First-principles data

| Crystal | Space group | Case | Theory | Remark | Result | experiment |
|---|---|---|---|---|---|---|
| KAgAl2Br8 | P-3 | - | r²SCAN + SOC | - | r2SCAN+SOC band gap 3.68 eV | - |
| NaCd₂AlS₄ | I-42m, No. 121 | keeping the NaMg₂AlS₄ lattice | vdW-DF3-opt2 | without LO-TO splitting | highest-frequency Γ mode without LO–TO splitting 468 1/cm | - |
| Ru₃W/a-HfSiO₄ gate stack | - | - | DFT-r2SCAN | a learned potential made the glass; this method failed a lab check: effective work function on HfO₂ | Φ_m,eff 4.55 eV | - |
| TiSb on top of GaN(000-1) | - | - | DFT-r2SCAN | - | specific interfacial energy 0.40 J/m² | - |
| B2 VTc(110) deposited on orthorhombic BiF₃(100), fit 2 | - | - | r²SCAN+rVV10 | this method failed a lab check: work of separation | work of separation (WoS) 1.63 J/m² | - |
| MgBe₂Se₃ | Cc, No. 9 | - | DFT-HSE06 | - | calculated direct band gap 3.83 eV | - |
| Ba₂NdSbO₆ | R-3, No. 148 | K_Ba, in the growth limit that most favours this defect | r²SCAN with HSE06 band edges | - | formation energy at the VBM for charge state +1 1.01 eV; formation energy at the VBM for charge state 0 1.22 eV; formation energy at the VBM for charge state -1 2.02 eV | - |
| HfSnO₃ | R-3, No. 148 | - | r²SCAN+rVV10 | - | Hf–O nearest-neighbor distance 2.08 Å; Sn–O nearest-neighbor distance 2.15 Å | - |
| Ca3Ta2O8 | I41/a | - | DFT-r2SCAN | - | low-frequency dielectric constant 18 | - |
| Li3CePu2Se6 | C2/m | - | DFT-r2SCAN | - | largest sphere-integrated spin magnetisation 4.82 Bohr magnetons | - |
| yttrium oxyfluoride | Pnma, No. 62 | at a temperature of 300 K | DFT-r2SCAN | - | κ_L ∥ a (within one 100 nm grain) 3.5 W/m-K; intragranular κ_lat along the b axis (grain size 100 nm) 7.3 W/m-K; lattice thermal conductivity κ_L of an individual 100 nm crystallite along the c axis 7.3 W/m-K | - |
| silicon ditelluride | I-42d, No. 122 | - | r²SCAN+rVV10 | - | E_above_hull 3 meV per atom; cohesive energy (E_coh) 3.35 eV/atom; density 4.73 g/cm3; formation enthalpy with spin-orbit coupling -0.070 eV/atom | SiTe2 (CdI2 type, P-3m1): density = 4.39 g/cm³ (pycnometry) |
| Sc₂SbS | P-6m2, No. 187 | - | PET-MAD-S 1.6 (machine-learned potential) | - | frequency of the lowest Γ-point optical mode (negative values denote imaginary frequencies) 165.3 1/cm | - |
| BaCa₂Ag₂In₂ | R-3m, No. 166 | - | DFT-r2SCAN | - | R(450 nm) 38 %; R(550 nm) 62 %; R(633 nm) 64 %; R(650 nm) 64 % | - |
| lithium aluminum selenide | Pna2₁, No. 33 | - | DFT-r2SCAN | - | max. electro-optic FOM (n³r) 3.88 pm/V; maximum n³r/ε with ε along the applied field 0.58 pm/V | - |
| Li₃FeH₇ | Cm, No. 8 | - | DFT-r2SCAN | - | Fe–H nearest-neighbor distance 1.50 Å; Li–H nearest-neighbor distance 1.82 Å | - |
| Ni₅Cu₂Ga₂ | C2/m, No. 12 | - | DFT-r2SCAN | - | imaginary part of the interband dielectric function at 0.5 eV 83; imaginary part of the interband dielectric function at 0.75 eV 61; imaginary part of the interband dielectric function at 1 eV 47; imaginary part of the interband dielectric function at 1.25 eV 32; imaginary part of the interband dielectric function at 1.5 eV 25; imaginary part of the interband dielectric function at 2 eV 16 | - |
| BaMg | Imma, No. 74 | - | DFT-r2SCAN | - | ρλ product along the least favorable axis 21.6 ×10⁻¹⁶ Ω m² | - |
| Mg₈PdAu₂ | Immm, No. 71 | - | DFT-r2SCAN | - | cell volume per atom 19 Å^3/atom | - |
| nickel sulphate | Pnma, No. 62 | temperature: 300 | Boltzmann equation in r²SCAN+U | - | mean relative phonon linewidth at 300 K (BTE, r2SCAN+U) 2.45 %; wave-like tunneling fraction of the lattice thermal conductivity at 300 K from the Boltzmann transport equation with r2SCAN+U 10.40 % | - |
| V12FeGa3 | Pmmm | - | r²SCAN+DMFT at 600 K with a fixed double counting, paramagnetic | - | paramagnetic DMFT band gap 0.0 eV; DMFT mass enhancement 1/Z 1.29; Sommerfeld constant per formula unit calculated within DMFT 54.8 mJ/(mol K²); maximum instantaneous local moment along a single axis (DMFT) 1.87 Bohr magnetons; largest PM-state long-lived site magnetic moment along one axis calculated with DMFT 0.28 Bohr magnetons | - |
| monoclinic hafnium dioxide | - | Ca_Hf-Hᵢ complex | PBE0 | the host may rearrange around Ca_Hf–H_i(+1); the host may rearrange around Ca_Hf(0) | complex binding energy (energy cost of separating the pair) for Ca_Hf× + Hᵢ• -> (Ca_Hf-Hᵢ)• 0.24 eV | - |
| ZrS2 | R-3m | sheet, 3 layers | r²SCAN+D3(BJ) | - | cleavage energy E_cl 0.3 J/m² | - |
| SrSi₂O₅ | Cmce, No. 64 | (112) facet, a half-occupied layer of O termination above SiO₂, from the bulk band edges | DFT-r2SCAN | - | valence band maximum below the vacuum level 6.6 eV | - |
| Rh2Si on 3C-SiC(110) | - | - | r²SCAN with HSE06 band edges | this method failed its lab check | Schottky barrier to the conduction band 0.80 eV; Schottky barrier to the valence band 1.42 eV | - |
| SrAgIn₁₁ | C2/m, No. 12 | - | DFT-r2SCAN | - | imaginary part of the interband dielectric function at 0.5 eV 164; imaginary part of the interband dielectric function at 0.75 eV 122; imaginary part of the interband dielectric function at 1 eV 95; imaginary part of the interband dielectric function at 1.25 eV 68; imaginary part of the interband dielectric function at 1.5 eV 44; imaginary part of the interband dielectric function at 2 eV 24 | - |
| LuWO₄Br | P4/nmm, No. 129 | - | DFT-r2SCAN | - | density 5.73 g/cm3; cohesive energy (E_coh) 6.26 eV/atom | - |
| monoclinic Ga2S3 | Cc | -1.2% biaxial strain in the (001) plane | DFT-PBEsol | - | frequency of the lowest Γ-point optical mode (negative values denote imaginary frequencies) 67.60 1/cm; orientationally averaged electronic relative permittivity ε_r,∞ 6.422; orientationally averaged refractive index in the long-wavelength limit 2.534 | unstrained Ga2S3 (γ, F-43m): electronic permittivity = 5.8 (298 K, infrared reflectivity) |
| CaSmCuO3Cl | P4/nmm | at 300 K | DFT-r2SCAN | - | median speed of the phonons responsible for heat conduction along the hardest heat-flow direction 1.1 km s⁻¹; median phonon scattering time for heat-carrying modes in the direction of poorest heat conduction 2.9 ps | - |
| In₄SiO₈ | C2/m, No. 12 | - | DFT-PBEsol | - | frequency of the lowest Γ-point optical mode (negative values denote imaginary frequencies) -237.6 1/cm; orientationally averaged electronic relative permittivity ε_r,∞ 4.520; orientationally averaged refractive index in the long-wavelength limit 2.126 | - |
| WRu2Zn | Fm-3m | - | DFT-HSE06 | - | DOS within ~0.2 eV of E_F 0.063 states/eV per atom; polycrystalline shear modulus in the Voigt-Reuss-Hill approximation 142.2 GPa; Young's modulus (Voigt–Reuss–Hill average) 366.7 GPa; single-crystal elastic constant C11 456.2 GPa; single-crystal elastic constant C12 206.9 GPa; single-crystal elastic constant C44 155.3 GPa | - |
| CaMgYZn | F-43m, No. 216 | (110) facet, film thickness 5.2 Å | DFT (LDA) | - | work function 3.3 eV | - |